{"compound": "triclinic PdCoFe₁₀", "space_group": "P1̄", "method": "DFT (PBEsol)", "remark": "another spin order may be lower", "magnetic moment per formula unit [μB]": 27.46}
{"compound": "triclinic V₂Al₂Cs₂O₉", "space_group": "P1̄", "method": "PBE+U", "magnetic moment per formula unit [μB]": 0.00}
{"compound": "tetragonal SnBaK₂Te₄", "space_group": "I4̄2m", "method": "DFT (r2SCAN)", "magnetic moment per formula unit [μB]": 0.00}
{"compound": "hexagonal Mo₂NbReS₈", "space_group": "P6̄m2", "method": "PBE+D3(BJ)", "magnetic moment per formula unit [μB]": 0.41}
{"compound": "CsAl(SeO4)2", "space_group": "P-3", "method": "DFT (r2SCAN)", "magnetic moment per formula unit [μB]": 0.00}
{"compound": "rhombohedral lutetium tungstate", "space_group": "R32", "method": "DFT (PBE)", "magnetic moment per formula unit [μB]": 0.00}
{"compound": "triclinic Hg₂W₆V₃Ti", "space_group": "P1̄", "method": "DFT (r2SCAN)", "magnetic moment per formula unit [μB]": 0.00}
{"compound": "hexagonal ZnCaSb", "space_group": "P6₃/mmc", "method": "DFT (r2SCAN)", "magnetic moment per formula unit [μB]": 0.00}
{"compound": "monoclinic HfVS₄", "space_group": "C2/m", "method": "LDA (VWN)", "magnetic moment per formula unit [μB]": 0.99}
{"compound": "trigonal Ir₂Er₃Li", "space_group": "P3̄m1", "method": "DFT (r2SCAN)", "remark": "4f moments left out", "magnetic moment per formula unit [μB]": 0.00}
{"compound": "rhombohedral CuYF₆", "space_group": "R3̄m", "method": "MS-PBEl", "magnetic moment per formula unit [μB]": 0.00}
{"compound": "TiAlB4", "space_group": "P6/mmm", "method": "DFT (r2SCAN)", "magnetic moment per formula unit [μB]": 0.00}
{"compound": "orthorhombic Ta₃HfSi₂", "space_group": "Fmm2", "method": "DFT (r2SCAN)", "magnetic moment per formula unit [μB]": 0.00}
{"compound": "tetragonal MoCs₂Br₅", "space_group": "P4/mmm", "method": "SCAN", "remark": "not the ground state", "magnetic moment per formula unit [μB]": 3.00}
{"compound": "monoclinic Fe₃CoTe₄", "space_group": "P2/m", "method": "DFT (r2SCAN)", "magnetic moment per formula unit [μB]": 0.00}
{"compound": "monoclinic manganese pyrovanadate", "space_group": "C2/m", "method": "DFT (LDA)", "magnetic moment per formula unit [μB]": 10.00}
{"compound": "rhombohedral WMn₃O₆", "space_group": "R3̄", "method": "r2SCAN+U", "remark": "the magnetic order is undecided", "magnetic moment per formula unit [μB]": 5.0}
{"compound": "Sc4Ge3", "space_group": "I-43d", "method": "DFT (r2SCAN)", "magnetic moment per formula unit [μB]": 0.00}
{"compound": "trigonal Mn₃HgSe₃Te", "space_group": "P3m1", "method": "DFT (PBEsol)", "remark": "not the ground state", "magnetic moment per formula unit [μB]": 14.89}
{"compound": "hexagonal GaCr₄GeN₂", "space_group": "P6̄m2", "method": "DFT (r2SCAN)", "magnetic moment per formula unit [μB]": 0.00}
{"compound": "Li5Cr2V5O12", "space_group": "P1", "method": "r2SCAN+U", "magnetic moment per formula unit [μB]": 0.00}
{"compound": "rhombohedral Au₃Pt₉Ba₄", "space_group": "R3̄m", "method": "DFT (r2SCAN)", "magnetic moment per formula unit [μB]": 0.00}
{"compound": "orthorhombic PtFe₃B₂", "space_group": "Fmm2", "method": "hybrid DFT (HSE06)", "remark": "another spin order may be lower", "magnetic moment per formula unit [μB]": 8.59}
{"compound": "orthorhombic MoVTi₂Te₈", "space_group": "Pmm2", "method": "DFT (LDA)", "magnetic moment per formula unit [μB]": 0.00}
{"compound": "Fe5Co4Ga", "space_group": "P4/mmm", "method": "DFT (r2SCAN)", "magnetic moment per formula unit [μB]": 0.00}
{"compound": "rhombohedral AuCo₃Ca₂", "space_group": "R3̄m", "method": "DFT (PBEsol)", "remark": "another spin order may be lower", "magnetic moment per formula unit [μB]": 3.58}
{"compound": "tetragonal Ga₈CoLu₂", "space_group": "P4/mmm", "method": "DFT (PBE)", "magnetic moment per formula unit [μB]": 0.00}
{"compound": "trigonal TaSc₂FeS₆", "space_group": "P3̄1m", "method": "HSE06+D3", "magnetic moment per formula unit [μB]": 0.00}
{"compound": "orthorhombic Al₆Hg₃Ge₂SiAs₁₂", "space_group": "I222", "method": "r2SCAN+rVV10", "magnetic moment per formula unit [μB]": 0.00}
{"compound": "tetragonal Al₄Ni₂CoW", "space_group": "P4/mmm", "method": "WC", "remark": "another spin order may be lower", "magnetic moment per formula unit [μB]": 0.93}
{"compound": "rhombohedral In₂TeS", "space_group": "R3m", "method": "DFT (r2SCAN)", "magnetic moment per formula unit [μB]": 0.00}
{"compound": "orthorhombic arsenic trifluoride", "space_group": "Pna2₁", "method": "r2SCAN+D4", "magnetic moment per formula unit [μB]": 0.00}